Computed values

formula & space group & functional & calculated least direct gap [eV] & calculated band gap with spin-orbit coupling [eV] \\
\hline
Cs2NbIBr5 & I4mm & r2SCAN+rVV10 & 0.16 & 0.16 \\
CsSrGaS₃ & Cmcm, #63 & HSE06 & 2.83 & 2.82 \\